First-principles data

r2SCAN+rVV10 predicts that LaIr2 (Fd-3m) has a cell volume of 451.6 Å³, a number of formula units Z of 8 and a volume per atom of 18.82 Å³.

r²SCAN gives HfTi3 (P63/mmc) a cell volume (8 atoms) of 148.7 Å³ and a volume per atom of 18.59 Å³.

r²SCAN gives Al₄GaScIn₂O₁₂ (P1) a cell volume (Z = 1) of 220.1 Å³.

PET-MAD-S 1.6+D3(BJ) (machine-learned potential) predicts that NaLiCl2 (P4/mmm) has a cell volume of 76.38 Å³ and a number of formula units Z of 1.

MACE-MPA-0 (machine-learned potential) gives CdCu₂O₄ (I4₁/a) a cell volume (Z = 4) of 315.1 Å³.

r²SCAN gives K₂SO₄ (P6₃mc) a cell volume of 235.5 Å³ and a number of formula units Z of 2.

TM gives Zr6AuGa (Pm-3) a cell volume (8 atoms) of 163.6 Å³.

r2SCAN+U predicts that Pu₂AgF₈ (P-1) has a cell volume of 144.5 Å³ and a number of formula units Z of 1.

r2SCAN0 gives Sn₂Au₄Se₃STe₂ (P1) a cell volume of 351.1 Å³ and a number of formula units Z of 1.

r²SCAN gives Rb₃CsTe₄ (Pm) a cell volume of 334.9 Å³ and a number of formula units Z of 1.

r²SCAN predicts that Ti10ON10 (P4/mmm) has a cell volume (21 atoms) of 222.4 Å³.

r²SCAN predicts that ZnAu₆Mg₅ (Immm) has a cell volume (24 atoms) of 411.8 Å³.

rev-vdW-DF2 gives WSTe (P-3m1) a cell volume (Z = 2) of 128.8 Å³.

PBEsol gives Al₅S₈ (F-43m) a cell volume of 948.3 Å³ and a number of atoms in the cell of 52.

r²SCAN predicts that BiAg₃Se₄ (P-43m) has a cell volume of 226.0 Å³ and a number of atoms in the cell of 8.

PBEsol predicts that Ta6GeSi2 (P-62m) has a cell volume of 146.1 Å³ and a number of atoms in the cell of 9.